Calculated properties

Ca7Sb3O2 (space group #139) by DFT-r2SCAN => plasma frequency 1.96 eV, rms Fermi velocity 3.40 ×10⁵ m/s, resistivity times mean free path 46.4 ×10⁻¹⁶ Ω m², lowest plasma frequency 0.85 eV, highest plasma frequency 2.33 eV, resistivity times mean free path along best axis 33.7 ×10⁻¹⁶ Ω m²
film of tetragonal La2BiO2(101) on tetragonal lanthanum oxyfluoride (101) by r²SCAN+rVV10 (remark: this method failed a lab check: work of separation) => work of separation 0.92 J/m²
K2NaScCl6 (space group #14) by r²SCAN+rVV10 => field gradient Vzz (K) -0.68 ×10²¹ V/m², field gradient's asymmetry (K) 0.31, quadrupole coupling size (K) 0.993 MHz, highest NQR line (K) 0.504 MHz, field gradient Vzz (Na) -0.134 ×10²¹ V/m², field gradient's asymmetry (Na) 0.88
KAl9O14 (space group #14) by DFT-r2SCAN => mean Bader charge (K) 0.86 e, mean Bader charge (Al) 2.58 e, mean Bader charge (O) -1.72 e